First-principles data

Calculations on VB(101) (CrB type) covered by Ce(001) with r2SCAN+rVV10 yield a separation work of 3.47 J/m2, a work of adhesion (lesser of the work of separation and twice the metal surface energy) of 2.92 J/m2, a Young's contact angle of 0 deg and an interfacial separation of 2.00 Å. Calculations on AgScO2(0001)/ZnPtF6(01-12) with r2SCAN+rVV10 yield an ideal work of separation (W_sep) of 0.653 J/m2, a shortest film–substrate distance of 2.23 Å and an interface dipole of -2.72 eV. Calculations on FePt(001)/Nb3Sn(100) with r2SCAN+rVV10 yield an ideal work of separation (W_sep) of 4.28 J/m2, a shortest film–substrate distance of 2.68 Å and a work function of the film minus that of the substrate of 1.01 eV. Calculations on CrGeTe3(0001)/TlSe(110) with r2SCAN+rVV10 yield an ideal work of separation (W_sep) of 0.24 J/m2, a shortest film–substrate distance of 3.76 Å and an interface dipole of 0.17 eV. With r2SCAN+rVV10, we obtain for Ac(100)/Ra(100) an ideal work of separation (W_sep) of 0.70 J/m2, a shortest film–substrate distance of 3.75 Å and a work function of the film minus that of the substrate of 0.26 eV. Calculations on Bi2Se3(0001)/As2Te3(001) with r2SCAN+rVV10 yield an ideal work of separation (W_sep) of 0.276 J/m2, a shortest film–substrate distance of 3.26 Å and an interface dipole of 0.00290 eV. Calculations on Sr-terminated SrHfO3(010) (orthorhombic perovskite type) covered by CoAl(110) with r2SCAN+rVV10 (remark: this method failed a lab check: a work of adhesion's change between two substrates) yield a separation work of 0.980 J/m2, a work of adhesion (lesser of the work of separation and twice the metal surface energy) of 0.979 J/m2 and a Young's contact angle of 129 deg. With r2SCAN+rVV10, we obtain for V2AlC(0001)/Sb2Te2Se(0001) (remark: this method failed a lab check: work of separation) an ideal work of separation (W_sep) of 1.94 J/m2. Calculations on I-42d MgSiAs2(001) on C2/c SrGa4O7(100) with r2SCAN+rVV10 yield an ideal work of separation (W_sep) of 1.82 J/m2, a shortest film–substrate distance of 1.97 Å and an interface dipole of -1.04 eV. With r2SCAN+rVV10, we obtain for P4/nmm WO3(001) on Pm-3m SrMnO3(100) an ideal work of separation (W_sep) of 0.631 J/m2, a shortest film–substrate distance of 1.93 Å and an interface dipole of 0.150 eV. Calculations on Ru7B3(0001)/CuCl(111)A with r2SCAN+rVV10 (remark: this method failed a lab check: work of separation) yield an ideal work of separation (W_sep) of 2.12 J/m2. Calculations on LiPb(11-20)/rhombohedral MoS2(0001) with r2SCAN+rVV10 (remark: this method failed a lab check: work of separation) yield an ideal work of separation (W_sep) of 0.466 J/m2. With r2SCAN+rVV10, we obtain for SrMoO3(110) (cubic perovskite type) covered by Au(001) a separation work of 1.40 J/m2, a work of adhesion (lesser of the work of separation and twice the metal surface energy) of 1.40 J/m2, a Young's contact angle of 90 deg and an interfacial separation of 2.07 Å. With r2SCAN+rVV10, we obtain for NbAs(101)/Y3Al5O12(110) (remark: this method failed a lab check: work of separation) an ideal work of separation (W_sep) of 1.57 J/m2. Calculations on BAs(110)/Lu2Ti2O7(110) with r2SCAN+rVV10 yield an ideal work of separation (W_sep) of 1.09 J/m2, a shortest film–substrate distance of 1.46 Å and an interface dipole of 1.91 eV. Calculations on Al5C3N(0001)/GeS(100) with r2SCAN+rVV10 yield an ideal work of separation (W_sep) of 0.47 J/m2, a shortest film–substrate distance of 2.83 Å and an interface dipole of -0.08 eV.